DFT results

r2SCAN with HSE06 band edges run on barium metatantalate (space group No. 162), La-for-Ba substitution (LaBa) finished: donor level (+1/0) above E_v = 4.55 eV, donor level (+1/0) below E_c = 1.38 eV
G0W0+BSE run on alpha-rubidium azide finished: exciton binding energy (lowest direct state) = 3.123 eV, lowest bright exciton energy = 6.415 eV, refractive index n at 589 nm with electron-hole interaction = 1.603
r2SCAN+rVV10 run on Im-3m Mo(100) on Fm-3m LaS(100) finished: interface separation energy = 2.13 J m⁻², d_min (film–substrate) = 2.54 Å, Φ(Mo) − Φ(LaS) = 2.16 eV
PBEsol+DMFT run on Rh2CoAl2 (space group I4/mmm) finished: max. long-lived d moment (PM state) = 1.891 Bohr magnetons, largest instantaneous d-shell moment m_inst = 2.004 Bohr magnetons
r2SCAN run on Mo4NiGe3 (space group I4/mcm) finished: net magnetic moment μ = 0.00 Bohr magnetons per atom
r2SCAN run on Ca2BiTaO6 (space group No. 11) finished: splitting of the top two valence bands = 0.93 eV
PBEsol+DMFT at 600 K with a fixed double counting run on ScTi2N2 (space group No. 71) finished: DMFT magnetic-ion character of the band-edge states (lesser of the two edge values, 0 if there is no gap or a broad band defines it) = 0.00 %
r2SCAN run on SrRuN3 (space group No. 10) finished: ε_2 at 3 eV excluding the intraband (Drude) term = 6.5, ε_2 at 5 eV excluding the intraband (Drude) term = 4.4
rVV10 run on V2Te (space group P4/nmm) finished: volume = 18.8 Å3/atom
r2SCAN run on IGZO (space group No. 10), Li–vacancy complex (LiZn–VIn), alloy in an ordered configuration (remark: Li_Zn–v_In(0) can rearrange into a lower defect; the host may rearrange around Li_Zn–v_In(0); Li_Zn–v_In can rearrange into a lower defect; the host may rearrange around v_In(0)) finished: E_bind for Li_Zn^0 + V_In^0 -> (Li_Zn–V_In)^0 (isolated defects minus complex) = 0.64 eV
r2SCAN + spin-orbit coupling run on TlCuPS3 (space group No. 14), holes in the valence band (remark: The holes are so heavy that they may hop rather than move in bands, which the calculation assumes) finished: S at carrier concentration 1e+18 cm⁻³ and T = 600 K = 776 μV K⁻¹, S at carrier concentration 1e+19 cm⁻³ and T = 600 K = 577 μV K⁻¹, S at carrier concentration 1e+20 cm⁻³ and T = 600 K = 379 μV K⁻¹, S at carrier concentration 1e+21 cm⁻³ and T = 600 K = 180 μV K⁻¹
PBEsol + spin-orbit coupling run on Zr6GaBi2 (space group No. 189) finished: a-axis resistivity at room temperature = 110 micro-ohm cm, resistivity ρ_c at room temperature = 23 micro-ohm cm